{"formula": "Li₅Ag₄AuSc₆In₄O₂₀", "sg": "C2/m", "xc": "a fit to the RPA's screening (on r²SCAN's bands)", "range-separation parameter μ [Å⁻¹]": 1.39}